Rb$_{3}$ScCl$_{6}$ [R-3, no. 148] | DFT-LDA | highest zone-centre vibration of the computed cell: 307.5 cm⁻¹
Ba$_{2}$ZnAsP [Ima2, no. 46] | HSE06 hybrid DFT | highest zone-centre vibration of the computed cell: 244.8 cm⁻¹ | energy of mixing from Ba2ZnAs2 and Ba2ZnP2 in the Ibam structure: 3.239 meV/atom
LiNbCoAl [P-43m, no. 215] | PET-OMat-S (machine-learned potential) | highest zone-centre vibration of the computed cell: 496.8 cm⁻¹ | energy relative to the F-43m order: 167.0 meV/atom
ZnHgTi$_{2}$O$_{6}$ [R3, no. 146] | HSE06 hybrid DFT | highest zone-centre vibration of the computed cell: 707.4 cm⁻¹